First-principles data

the copper chromium tantalum sulfide Cu2Cr3TaS8 in Pmma was studied in r²SCAN, where its magnetic moment per atom equals 0.0 μB per atom.
Within r²SCAN, Y3Au2Al3 in P-62m is found to have an E_form of -0.7 eV atom⁻¹.
Within GGA-PBEsol, ordered Sn0.75Si0.25O2 in Immm is found to have a mean atomic volume of 11 Å³ per atom.
LaIrP in P213 was studied in r²SCAN, where its interband imaginary permittivity ε″ at 3 eV equals 13 and its interband imaginary permittivity ε″ at 5 eV equals 9.1.